{"compound": "Fe4CoNi3", "space_group": "P4mm", "method": "DFT (PBEsol)", "unit cell volume (8 atoms) [Å³]": 86.11}
{"compound": "TaMo", "space_group": "P4/nmm", "method": "DFT-LDA", "unit cell volume [Å³]": 63.88, "number of formula units Z": 2, "volume per atom [Å³]": 15.97}
{"compound": "GaAlTeS2", "space_group": "Cmc2_1", "method": "HSE06+D3(BJ)", "unit cell volume (Z = 4) [Å³]": 433.7}
{"compound": "Ga3Al3P2Sb4", "space_group": "Cm", "method": "DFT (PBEsol)", "unit cell volume [Å³]": 619.3, "number of formula units Z": 2}
{"compound": "Pb4SnS5", "space_group": "I4/mmm", "method": "r²SCANh", "unit cell volume (Z = 2) [Å³]": 522.4, "volume per atom [Å³]": 26.12}
{"compound": "L12 Pd3Pt", "space_group": "Pm-3m", "method": "DFT (PBEsol)", "unit cell volume (Z = 1) [Å³]": 58.50}
{"compound": "hcp Er", "method": "LAK", "unit cell volume (2 atoms) [Å³]": 65.42}
{"compound": "Ba3Al2O6", "space_group": "I4/mmm", "method": "DFT (PBEsol)", "unit cell volume [Å³]": 319.4, "number of formula units Z": 2, "volume per atom [Å³]": 14.52}
{"compound": "LiBa2AgP2", "space_group": "P-6m2", "method": "hybrid DFT (HSE06)", "unit cell volume [Å³]": 154.5, "number of formula units Z": 1}
{"compound": "cubic perovskite CsCaBr3", "space_group": "Pm-3m", "method": "PET-OMAD-S (machine-learned potential)", "unit cell volume [Å³]": 179.2, "number of atoms in the cell": 5}
{"compound": "WMo6C7", "space_group": "P-6m2", "method": "DFT (PBEsol)", "unit cell volume (Z = 1) [Å³]": 142.2}
{"compound": "IrSi2", "space_group": "Pnnm", "method": "TM", "unit cell volume (Z = 2) [Å³]": 91.41}